Calculated properties

Formula & Symmetry & Theory & Remark & Bulk over shear modulus & Longitudinal sound speed [km/s] & Transverse sound speed [km/s] & Mean sound speed [km/s] & Debye temperature [K] & Minimum lattice thermal conductivity [W/(m K)] \\
\hline
Au$_3$Ca$_3$In & Pnma, orthorhombic & r²SCAN & metallic, and in good metals electrons carry most of the heat & 2.68 & 3.27 & 1.63 & 1.83 & 188 & 0.43 \\
PtSnO4 & I41md & r²SCAN & - & 2.64 & 6.14 & 3.08 & 3.45 & 455 & 1.3 \\